Compound; Space group; Theory; Result
BaLaZn₃In; P3m1, trigonal; MACE-MPA-0 (machine-learned potential); "volume of the unit cell 165.5 Å³; number of formula units Z 1"
Ba₃Ga₈Sn₃; C2/m, monoclinic; DFT (r2SCAN); cell volume (28 atoms) 711.2 Å³
SrAl₃Ga; Cmmm, orthorhombic; DFT-PBE; "unit cell volume 439.2 Å³; number of atoms in the cell 20; volume per atom 21.96 Å³"
Li₃LuAs₂; P3̄m1, trigonal; r²SCAN+SOC; conventional cell volume (Z = 1) 100.6 Å³